{"formula": "AlGa4In5P4Sb6", "sg": "Cm, #8", "xc": "DFT-PBEsol", "volume of the unit cell [Å³]": 1114, "number of formula units Z": 2}
{"formula": "ullmannite-type BiIrTe", "xc": "r2SCAN+rVV10", "volume of the unit cell (12 atoms) [Å³]": 279.7, "volume per atom [Å³]": 23.31}
{"formula": "OSc2Ti", "sg": "P63/mmc, #194", "xc": "DFT-HSE06", "volume of the unit cell (8 atoms) [Å³]": 126.9, "volume per atom [Å³]": 15.87}
{"formula": "Cl12Hg3Na2Pb", "sg": "C2/m, #12", "xc": "HSE06+D3", "volume of the unit cell [Å³]": 956.5, "number of atoms in the cell": 36, "volume per atom [Å³]": 26.57}
{"formula": "Hf2Se2Te4W", "sg": "P3m1, #156", "xc": "r2SCAN+rVV10", "volume of the unit cell [Å³]": 242.2, "number of atoms in the cell": 9}
{"formula": "chrome carbide", "sg": "Fddd, #70", "xc": "DFT-r2SCAN", "volume of the unit cell (80 atoms) [Å³]": 784.0, "volume per atom [Å³]": 9.800}
{"formula": "AlCa2Rh", "sg": "R3m, #160", "xc": "r2SCAN+rVV10", "volume of the unit cell (hexagonal axes, Z = 3) [Å³]": 341.0}
{"formula": "Zr2C", "sg": "P-3m1", "xc": "OFR2", "volume of the unit cell [Å³]": 51.40, "number of atoms in the cell": 3}
{"formula": "Cs2C2", "sg": "P-62m", "xc": "DFT-r2SCAN", "volume of the unit cell [Å³]": 383.2, "number of formula units Z": 3}
{"formula": "ordered CuI0.5Br1.5", "sg": "Imm2, #44", "xc": "DFT-r2SCAN", "volume of the unit cell [Å³]": 372.4, "number of atoms in the cell": 12, "volume per atom [Å³]": 31.03}
{"formula": "Ge3O8Sn", "sg": "Immm, #71", "xc": "DFT-r2SCAN", "volume of the unit cell [Å³]": 240.2, "number of formula units Z": 2}
{"formula": "BaGeKP2", "sg": "Fmmm, #69", "xc": "r2SCAN+rVV10", "volume of the unit cell (40 atoms) [Å³]": 1199, "volume per atom [Å³]": 29.97}
{"formula": "ordered AuCl0.5Br0.5", "sg": "P3m1, #156", "xc": "DFT-PBEsol", "volume of the unit cell [Å³]": 99.49, "number of atoms in the cell": 4}
{"formula": "P4Sc5Se", "sg": "I4/m, #87", "xc": "DFT-r2SCAN", "volume of the unit cell [Å³]": 382.8, "number of atoms in the cell": 20, "volume per atom [Å³]": 19.14}
{"formula": "Y5Mn3Sb8", "sg": "R-3m", "xc": "MACE-MPA-0 (machine-learned potential)", "volume of the unit cell (hexagonal axes, Z = 3) [Å³]": 1317, "volume per atom [Å³]": 27.44}
{"formula": "BaMo2O4", "sg": "P2/c", "xc": "r2SCAN+U", "volume of the unit cell (Z = 2) [Å³]": 217.0, "volume per atom [Å³]": 15.50}
{"formula": "HfZrNb2W2", "sg": "Pmma", "xc": "DFT (LDA)", "volume of the unit cell [Å³]": 218.9, "number of formula units Z": 2}
{"formula": "LiYAl2", "sg": "F-43m", "xc": "DFT-r2SCAN", "volume of the unit cell [Å³]": 299.7, "number of formula units Z": 4, "volume per atom [Å³]": 18.73}
{"formula": "Cu2Ge2Zr", "sg": "Fmmm, #69", "xc": "MACE-MPA-0 (machine-learned potential)", "volume of the unit cell [Å³]": 311.6, "number of atoms in the cell": 20}
{"formula": "Co8Ni3Cu3", "sg": "P4/mmm", "xc": "DFT-r2SCAN", "volume of the unit cell [Å³]": 152.7, "number of atoms in the cell": 14, "volume per atom [Å³]": 10.91}
{"formula": "C5NbTa2Ti2", "sg": "C2/m, #12", "xc": "DFT-PBE", "volume of the unit cell [Å³]": 216.9, "number of formula units Z": 2}
{"formula": "Ag2Sc3Zn", "sg": "P-3m1, #164", "xc": "DFT-r2SCAN", "volume of the unit cell (12 atoms) [Å³]": 233.9}
{"formula": "silver metagermanate", "sg": "P212121, #19", "xc": "DFT-r2SCAN", "volume of the unit cell (Z = 4) [Å³]": 344.2, "volume per atom [Å³]": 14.34}
{"formula": "La2MnSi2", "sg": "C2/m, #12", "xc": "DFT-r2SCAN", "volume of the unit cell (Z = 4) [Å³]": 477.6, "volume per atom [Å³]": 23.88}
{"formula": "Nb2Ir5Al", "sg": "Pmmm", "xc": "PET-OMat-S (machine-learned potential)", "volume of the unit cell (Z = 1) [Å³]": 122.2}
{"formula": "Ag4Ca4Cd", "sg": "I4/mmm, #139", "xc": "DFT-PBEsol", "volume of the unit cell [Å³]": 473.9, "number of atoms in the cell": 18}
{"formula": "GaNi2V", "sg": "P4/mmm, #123", "xc": "vdW-DF-C09", "volume of the unit cell (Z = 1) [Å³]": 46.91}
{"formula": "GeO6Si2", "sg": "C222, #21", "xc": "rigid-ion Morse (force field)", "volume of the unit cell [Å³]": 268.0, "number of atoms in the cell": 18}
{"formula": "Pd6Au4MgAl", "sg": "Amm2", "xc": "PET-OMat-S (machine-learned potential)", "volume of the unit cell (Z = 2) [Å³]": 387.5}
{"formula": "wurtz-stannite Cu2MgS4Si", "xc": "rVV10", "volume of the unit cell (Z = 2) [Å³]": 308.0}
{"formula": "ordered Sn0.5Ge0.5O2", "sg": "I-4m2, #119", "xc": "PET-OMAD-S+D3(BJ) (machine-learned potential)", "volume of the unit cell [Å³]": 143.8, "number of atoms in the cell": 12}
{"formula": "BaPbTi2O6", "sg": "Pmm2", "xc": "SCAN", "remark": "doubtful: it relaxed to a cell whose proportions differ from the given one's by over 8%", "volume of the unit cell (10 atoms) [Å³]": 127.8}